Calculated properties

| crystal | space group | system | method | remark | result | measured |
|---|---|---|---|---|---|---|
| Al₂Ni₁₀Y₅(150) surface | No. 44 | no spin | r²SCAN | - | WF 3.58 eV | - |
| VPaO₅ | No. 15 | - | r2SCAN+rVV10 | - | density ρ 5.37 g/cm^3; ΔE vs. competing phases 20 meV per atom; cohesive energy 6.90 eV/atom | - |
| BaSn₂O₄H₂ | No. 11 | - | r2SCAN+rVV10 | - | energy above the hull (EAH) 30 meV per atom; cohesive energy 4.56 eV/atom; density ρ 4.99 g/cm^3; SOC-corrected formation energy -1.757 eV/atom | - |
| Pt₅Ni₂₄ | No. 217 | - | r²SCAN | - | shortest Ni–Ni bond length 2.27 Å; Ni–Pt nearest-neighbor distance 2.47 Å | - |
| SnAgYTe₃ | No. 11 | - | HSE | - | computed smallest direct band-gap energy E_g,dir 1.58 eV; computed E_g (with SOC) 1.18 eV; computed E_g^dir (with SOC) 1.40 eV | - |
| TaNi14Si | P4/mmm | - | r²SCAN | - | total spin magnetization with SOC 5.88 μB per formula unit | - |
| AuKS₃ | No. 15 | - | r2SCAN+rVV10 shifted to the HSE06 gap | - | long-wavelength limit of the optical refractive index n_∞ 2.33; clamped-ion dielectric permittivity ε(∞) 5.41; real refractive index (589 nm) 2.50; optical anisotropy Δn in the long-wavelength limit 0.457; Δn(589 nm) 0.581; Abbe coefficient 8.6 | - |
| Cu₂Ba₃F₁₂ | No. 58 | - | r²SCAN | - | net spin moment 0.00 μ_B/atom | - |
| VTi₂Te₆ | No. 12 | - | r2SCAN+rVV10 | - | Fermi-level density of states 0.30 per eV per atom | - |
| Al₄Rh₃ | No. 166 | - | HSE12+SOC | - | computed bandgap energy 0.00 eV | - |
| KH₂SeI | No. 51 | - | r2SCAN+SOC | - | spin-splitting energy ΔE (VB) 0.00 meV; coefficient α of the SOC-induced valence-band spin splitting 0.00 eV Å; spin splitting Δ_CB 0.00 meV; k-linear conduction-band spin-splitting coefficient 0.00 eV Å | - |
| clinopyroxene ZnSiO₃ | No. 15 | - | HSE | - | clamped-ion dielectric permittivity ε(∞) 2.93; refractive index (RI) 1.71; birefringence 0.045; normal-incidence reflectance below the band gap 0.069; electronic polarizability α_e 5.18 Å³ per formula unit | ZnSiO3 (amorphous): refractive index 1.65 (at 589 nm) |
| FeYBaO₄ | No. 62 | - | r2SCAN+U | - | mean vibrational wavenumber of the Ba sublattice 105 cm-1; mean vibrational wavenumber of the Y sublattice 197 cm-1; mean vibrational wavenumber of the Fe sublattice 260 cm-1; mean vibrational wavenumber of the O sublattice 376 cm-1 | - |
| Ta₁₆Li₁₅O₄₈ | No. 146 | - | r²SCAN | - | computed bandgap energy 0.00 eV | - |
| Mg2PtCu | Pmmm | - | r²SCAN | - | absorption cross section per unit volume of a small sphere in water from 400 to 700 nm 20 μm²/μm³; absorption cross section per unit volume of a small sphere in water from 700 to 1350 nm 2.8 μm²/μm³ | - |
| Np₂ScLi₃Se₆ | No. 12 | - | r²SCAN | - | VBM offset between the two spin channels 1.49 eV; spin splitting between the conduction band edges 0.34 eV | - |
| V₂Se₃ | No. 2 | - | r²SCAN | - | free-carrier plasma frequency 0.70 eV; rms band velocity at the Fermi level 1.37 ×10⁵ m/s; λ × ρ_0 159 ×10⁻¹⁶ Ω m²; smallest principal plasma frequency 0.46 eV; ħω_p (max) 0.84 eV; figure of merit ρλ along the optimal transport axis 119 ×10⁻¹⁶ Ω m² | - |
| Sc₂Si₄O₁₁ | No. 2 | on the lattice of Al2Si4O11 | HSE06+D3(BJ) | - | min. optical phonon freq. at Γ (imag. as negative) -187.9 cm-1 | - |
| NiCo₂ | No. 71 | - | r²SCAN | - | net spin moment 1.45 μ_B/atom | - |
| ordered Sr₂.₅Ca₀.₅AlO₄F | No. 42 | La_Sr, site 8d at 0.17 0 0.34, in the growth that favours it most | r2SCAN with HSE06 band edges | further charges may be stable | ΔE_f(q = +1) with the Fermi energy at the VBM -3.36 eV; ΔE_f(q = -1) with the Fermi energy at the VBM 8.22 eV | - |
| IrTaB | No. 51 | - | r²SCAN | - | average Bader volume of Ta 11.8 Å^3; average Bader volume of Ir 16.9 Å^3; average Bader volume of B 8.5 Å^3 | - |
| GaAg₂TlS₄ | No. 82 | - | HSE | - | computed smallest direct band-gap energy E_g,dir 1.17 eV; computed E_g (with SOC) 1.18 eV; computed E_g^dir (with SOC) 1.18 eV | - |
| CoNiSi4 | P4/mmm | - | r²SCAN | - | volume 12.6 Å^3/atom | - |
| HfCoCuAl | P-3m1 | - | r²SCAN | - | stiffness matrix element C11 245 GPa; stiffness matrix element C12 84.7 GPa; stiffness matrix element C13 88.2 GPa; stiffness matrix element C33 258 GPa; stiffness matrix element C44 75.0 GPa; stiffness matrix element C14 -3.1 GPa | - |